Q: What does r2SCAN+rVV10 give for Au₂VSb (P1̄, no. 2)?
A: The cell volume (24 atoms) is 460.1 Å³.

Q: What does r2SCAN+U+rVV10 give for YMoO₃ (Pnma, no. 62)?
A: The cell volume (Z = 4) is 245.2 Å³ and the volume per atom is 12.26 Å³.

Task: estimate the LAK result for TiMo (Fd3̄m, no. 227).
Answer: unit cell volume (Z = 8) 267.0 Å³

Task: estimate the r²SCAN result for LiMoS₂ (R3̄m, no. 166).
Answer: unit cell volume (hexagonal axes) 184.9 Å³ and number of formula units Z 3

Task: estimate the HSE result for Mg₂Rh₂P (P4/mbm, no. 127).
Answer: cell volume 155.9 Å³, number of formula units Z 2 and volume per atom 15.59 Å³

Q: What does r2SCAN+D3(BJ) give for Sc2AsPS8 (P1)?
A: The conventional cell volume (12 atoms) is 266.6 Å³.

Task: estimate the PET-OMat-S (machine-learned potential) result for Zr3TiCo2Ni2Ge4 (Pm).
Answer: conventional cell volume 183.3 Å³ and number of formula units Z 1

Q: What does r²SCAN give for CsCl-type IrGa?
A: The unit cell volume (2 atoms) is 27.72 Å³.

Q: What does HSE06+D3(BJ) give for HfV2S6 (P-31m)?
A: The cell volume V is 165.6 Å³ and the number of atoms in the cell is 9.

Q: What does GGA-PBEsol give for fluorite CaF₂?
A: The cell volume is 159.8 Å³ and the number of atoms in the cell is 12.

Task: estimate the GGA-PBEsol result for U₄CoPt₃Sn₂ (Amm2, no. 38).
Answer: conventional cell volume 404.8 Å³, number of atoms in the cell 20 and volume per atom 20.24 Å³

Task: estimate the r²SCAN result for NaCa₃Nb₄O₁₂ (Pm, no. 6).
Answer: unit cell volume (20 atoms) 242.2 Å³

Q: What does GGA-PBE give for L12 MnPt3 (Pm-3m)?
A: The cell volume V (4 atoms) is 60.60 Å³.

Task: estimate the r2SCAN+rVV10 result for nickeline (NiAs).
Answer: conventional cell volume 55.87 Å³ and number of atoms in the cell 4

Task: estimate the GGA-PBEsol result for MgHf₂O₅ (Cmcm, no. 63).
Answer: volume of the unit cell (32 atoms) 421.9 Å³ and volume per atom 13.19 Å³

Task: estimate the GGA-PBEsol result for Mn₂IrCu (C2/m, no. 12).
Answer: unit cell volume 98.83 Å³ and number of atoms in the cell 8